C₁₀H₆N₄O₅Zn (space group P1̄); r²SCAN+rVV10; valence band DOS mass 8.3 m₀; valence band effective density of states N_v at 300 K 6e+20 cm⁻³; energy separation ΔE to the next valence band 0.12 eV
TmGdCl₆ (space group C2); r²SCAN+rVV10; valence band DOS mass 1.5 m₀; valence band effective density of states N_v at 300 K 4.8e+19 cm⁻³; valence-band separation E_v1 − E_v2 within the VBM spin channel 0.19 eV; splitting between the highest spin-up and highest spin-down valence states 0.13 eV
AgMg3Cl8 (space group C2/m); r²SCAN+rVV10; valence band DOS mass 2.5 m₀; valence band effective density of states N_v at 300 K 1e+20 cm⁻³; valence-band separation E_v1 − E_v2 within the VBM spin channel 0.04 eV
SnCoBr₆ (space group C2/c); r²SCAN+U+rVV10; valence band DOS mass 9.0 m₀; valence band effective density of states N_v at 300 K 6.8e+20 cm⁻³; valence-band separation E_v1 − E_v2 within the VBM spin channel 0.00 eV
Hf2ZrSe6 (space group C2/m); r²SCAN+rVV10; valence band DOS mass 0.94 m₀; valence band effective density of states N_v at 300 K 2.3e+19 cm⁻³; energy separation ΔE to the next valence band 0.00 eV
GeSbS (space group Pnna); r²SCAN+rVV10; valence band DOS mass 2.5 m₀; valence band effective density of states N_v at 300 K 1e+20 cm⁻³; energy separation ΔE to the next valence band 0.00 eV
TaOAt₂ (space group C2/m); r²SCAN+rVV10; valence band DOS mass 0.85 m₀; valence band effective density of states N_v at 300 K 2e+19 cm⁻³; energy separation ΔE to the next valence band 0.14 eV
Rb2ZrBr8 (space group C2/m); r²SCAN+rVV10; valence band DOS mass 3.3 m₀; valence band effective density of states N_v at 300 K 1.5e+20 cm⁻³; energy separation ΔE to the next valence band 0.34 eV
UDySe₄ (space group C2/m); r²SCAN+rVV10; valence band DOS mass 1.9 m₀; valence band effective density of states N_v at 300 K 6.5e+19 cm⁻³; valence-band separation E_v1 − E_v2 within the VBM spin channel 0.08 eV
TiMn₂S₆ (space group C2/m); r²SCAN+rVV10; valence band DOS mass 1.0 m₀; valence band effective density of states N_v at 300 K 2.5e+19 cm⁻³; valence-band separation E_v1 − E_v2 within the VBM spin channel 0.00 eV
RhAuF₆ (space group C2/m); r²SCAN+rVV10; valence band DOS mass 11 m₀; valence band effective density of states N_v at 300 K 8.8e+20 cm⁻³; energy separation ΔE to the next valence band 0.13 eV